First-principles data

DFT-HSE06 run on m-HfO2, Sc replacing Hf complexed with Ca replacing Hf (remark: the host may rearrange around Ca_Hf–Sc_Hf(-1); the host may rearrange around Ca_Hf(0)) finished: complex binding energy (> 0 is attractive) for Ca_Hf^{×} + Sc_Hf′ -> (Ca_Hf-Sc_Hf)′ = 0.47 eV
DFT-HSE06 run on monoclinic ZrO2 [P21/c], Ta on Zr's site next to interstitial H finished: complex binding energy (> 0 is attractive) for Ta_Zr^{•} + H_i^{•} -> (Ta_Zr-H_i)^{••} = -0.11 eV, complex binding energy (> 0 is attractive) for Ta_Zr^{•} + H_i′ -> (Ta_Zr-H_i)^{×} = 0.46 eV, complex binding energy (> 0 is attractive) for Ta_Zr^{×} + H_i′ -> (Ta_Zr-H_i)′ = 0.13 eV
PBE0 run on α-Al2O3 [R-3c], Si replacing Al complexed with Hf replacing Al finished: complex binding energy (> 0 is attractive) for Hf_Al^{•} + Si_Al^{•} -> (Hf_Al-Si_Al)^{••} = -0.36 eV, complex binding energy (> 0 is attractive) for Hf_Al^{•} + Si_Al′ -> (Hf_Al-Si_Al)^{×} = 2.80 eV, complex binding energy (> 0 is attractive) for Hf_Al′ + Si_Al′ -> (Hf_Al-Si_Al)′′ = 2.25 eV
DFT-HSE06 run on alpha-quartz SiO2 [P3221], B on Si's site next to F on O's site finished: complex binding energy (> 0 is attractive) for Fermi level at the valence band maximum = 1.06 eV, complex binding energy (> 0 is attractive) for Fermi level in the middle of the gap = 3.21 eV